{"formula": "MnO(OH)", "sg": "Pnma, no. 62", "case": "300 K", "xc": "r2SCAN+U", "cubic forces at classical thermal displacements percent of harmonic": 17, "four phonon percent of heat carrying phonons scattering": 10, "tunnelling percent of conductivity": 1}